crystal; space group; case; theory; remark; result
Hf2SSeTe2; P3m1; -; rMS-RPBEl; doubtful: it includes the strain energy of another functional's geometry; ΔEf -1.09 eV atom⁻¹
La3ScO6; Cmc21; T = 600 K; r²SCAN; -; "percentage ratio of third-order to harmonic forces under classical thermal sampling 22; percent 4-phonon contribution to τ⁻¹ of heat-carrying phonons 14; percent of lattice heat conduction due to interband phonon tunneling 37"
P63/mcm Zr5Si3(0001) on R-3m GaGeTe(0001); -; -; r²SCAN+rVV10; -; "shortest nearest-neighbor distance across the interface 2.82 Å; dipole-induced potential shift at the interface -1.78 eV"
film of IrRe on Al2O3; -; -; r²SCAN; "a learned potential made the glass; this method failed a lab check: effective work function on HfO₂"; effective gate work function φm,eff 4.771 eV
vertical PtTeSe/WSe2 heterostructure of monolayers; -; -; r²SCAN+rVV10; -; "interface binding energy 16.23 meV/Å^2; interlayer distance 3.479 Å; interface dipole (ID) 0.15 eV"
Zr2PI2; P-3m1; -; r²SCAN+rVV10; -; DOS at EF with SOC 0.23 per eV per atom
ScMn3Rh4; Im-3m; -; r²SCAN; -; "electric field gradient Vzz at Sc 0.00 ×10²¹ V/m²; electric field gradient Vzz at Mn 0.65 ×10²¹ V/m²; Mn quadrupolar asymmetry parameter ηQ 0.00; Mn quadrupolar coupling constant CQ (absolute value) 5.16 MHz; highest ν_NQR(Mn) 1.55 MHz; electric field gradient Vzz at Rh 5.16 ×10²¹ V/m²"
MgZn2P2; P-3m1; -; SevenNet-l3i5 (machine-learned potential); -; "elastic stiffness coefficient c44 9.21 GPa; νH 0.384; polycrystalline P-wave velocity 4.830 km/s; polycrystalline transverse sound velocity 2.095 km/s; Debye temperature ΘD from the average sound velocity 270.7 K"
Pb2Si3C4Ge; R3m; pressurized to 6 GPa; optB88-vdW; -; electronic DOS in a window of about ±0.2 eV centered on the Fermi energy 0.112 states/eV per atom
ScCuZnAsP; P3m1; -; r²SCAN; -; magnetic moment per atom 0.00 Bohr magnetons per atom
C4H9NaO7; P-1; -; r²SCAN+rVV10 and r²SCAN; -; "electron Fröhlich coupling constant 7.65; average energy of the polar longitudinal-optic modes 54 meV"
FeCo2Zn; Fm-3m; -; r²SCAN+SOC; -; magnetic moment per atom 1.38 Bohr magnetons per atom